Calculated properties

La-Au-Zn compound La3AuZn (Cmcm) by DFT-r2SCAN => V_zz(Zn) -1.01 ×10²¹ V/m², (V_xx − V_yy)/V_zz at the Zn site 0.03, Zn quadrupolar coupling magnitude 2.97 MHz, maximum zinc nuclear quadrupole resonance (NQR) frequency 0.889 MHz
Ba-Bi compound BaBi3 (Pm-3m) by PBEsol + SOC => ħω_p 4.6 eV, r.m.s. band velocity at the Fermi level 0.67 ×10⁶ m/s, Allen–Dynes logarithmically averaged phonon energy 4.4 meV, Allen–Dynes root-mean-square phonon frequency ω_2 5.4 meV, EPC constant λ × second moment of the phonon energy ⟨ω²⟩ 40 meV², phonon energy ħω where cumulative λ(ω) reaches λ/2 4.1 meV
barium magnesium arsenide (BaMg2As2) (Fddd) by LC-ωPBE => calculated E_g 5.49 eV
BaSrMgAs2 (Cmc21), electrons by r2SCAN + SOC => Seebeck coefficient at 300 K and a carrier concentration of 1e+18 cm⁻³ -397 μV/K, Seebeck coefficient at 300 K and a carrier concentration of 1e+19 cm⁻³ -208 μV/K, Seebeck coefficient at 300 K and a carrier concentration of 1e+20 cm⁻³ -68 μV/K, Seebeck coefficient at 300 K and a carrier concentration of 1e+21 cm⁻³ -35 μV/K
niobium aluminum carbide (Nb3AlC2) (P63/mmc) by DFT-r2SCAN => SC transition temperature (mu star = 0.10) 1.3 K, SC transition temperature (mu star = 0.16) 0.18 K
2H-AgAlO2, -1.2% biaxial strain parallel to (11-20) by HSE06+BSE => E_b (lowest direct exciton) 0.376 eV, lowest bright exciton energy 3.882 eV, strong optical absorption onset E_onset at 10 μm⁻¹ 3.672 eV, power reflection coefficient at 589 nm 17.64 %, n(589 nm) 2.448
Rb2Li5B7O14 (Ama2) by DFT-r2SCAN => average atomic basin volume of rubidium from Bader analysis 26.6 Å3, average atomic basin volume of lithium from Bader analysis 2.9 Å3, average atomic basin volume of boron from Bader analysis 1.6 Å3, average atomic basin volume of oxygen from Bader analysis 16.1 Å3
potassium thallium chloride (K2Tl3Cl5) (C2/m) by r2SCAN+rVV10 => V_zz(K) -0.24 ×10²¹ V/m², (V_xx − V_yy)/V_zz at the K site 0.82, K quadrupolar coupling magnitude 0.352 MHz, maximum potassium nuclear quadrupole resonance (NQR) frequency 0.195 MHz
La-Rh-Pd-Sn compound La2RhPd3Sn4 (P-4m2) by DFT-r2SCAN => V_zz(La) 2.59 ×10²¹ V/m², (V_xx − V_yy)/V_zz at the La site 0.61, La quadrupolar coupling magnitude 12.9 MHz, maximum lanthanum nuclear quadrupole resonance (NQR) frequency 2.65 MHz, V_zz(Rh) -1.93 ×10²¹ V/m², (V_xx − V_yy)/V_zz at the Rh site 0.00
Rb4Li2BiSb (Amm2), -1.5% uniaxial strain along [001] by DFT-r2SCAN => lowest optical phonon frequency at Γ (imaginary shown as negative) 41.82 1/cm
Pb3CdSeTe3 (Cm) by r2SCAN+SOC (remark: doubtful: it includes the strain energy of another functional's geometry) => enthalpy of formation -0.45 eV/atom
TiOBr (Pmmn) by r2SCAN+U+rVV10 shifted to the HSE06 gap => calculated onset energy in excess of the band gap E_g 0.79 eV, lowest photon energy with direct absorption coefficient α_dir ≥ 10 μm⁻¹ 4.60 eV, direct absorption coefficient at 589 nm 0.00 per μm, photovoltaic efficiency limit of a 0.5 μm film from direct optical transitions 4.6 %